Computed values

* Ag2InBSe4 in I-4: r2SCANh total spin moment per formula unit 0.00 μB
* LiNiO2 (lithium nickel oxide) in C2/m: hybrid DFT (HSE06) magnetic moment 0.00 μB per formula unit
* La4NdO3 in P63/mmc: DFT (r2SCAN) (remark: 4f moments left out) total spin moment 0.8 μB/formula unit
* NaFeCl4 (sodium tetrachloroferrate) in P212121: r2SCAN+U+rVV10 total magnetic moment 0.00 μB per formula unit
* K2NiO2 in I4/mmm: DFT-PBE (remark: other calculations of this phase find no net moment) total spin moment per formula unit 2.0 μB
* CoPt3Cu3Ni in C2: DFT-PBEsol (remark: doubtful: it relaxed to a cell whose proportions differ from the given one's by over 8%; another spin order may be lower) total magnetic moment per formula unit 3.0 μB
* Cr3PtAsP in Pmc21: DFT-PBE magnetic moment 0.00 μB per formula unit
* MnTe (manganese telluride) in Cmc21: r2SCAN0 total spin moment 0.00 μB/formula unit
* Au2HfO5 in Fdd2: DFT (r2SCAN) total magnetic moment per formula unit 0.00 μB
* Ba2Co(PO4)2 in P21/c: r2SCAN+U total magnetic moment 0.00 μB per formula unit
* monoclinic MoO2 in P21/c: DFT-PBE magnetic moment 0.00 μB/formula unit
* AcSi3 in P63/mmc: DFT (r2SCAN) net moment per formula unit 0.00 μB